Simulation summary

r2SCAN predicts that Al4Fe3Si (P4/mmm) has a density of 5.31 g/cm³, an energy relative to competing phases of 38 meV per atom and a cohesive energy of 4.36 eV/atom.
rVV10 predicts that Fe3SiTe2 (P63/mmc) has a density of 6.539 g/cm³, a mean distance to the closest neighbouring atom of 2.457 Å, an a-axis length of 3.968 Å, a c-axis length of 16.79 Å and a ⟨dNN⟩ (Si site, 3-fold coordination) of 2.291 Å.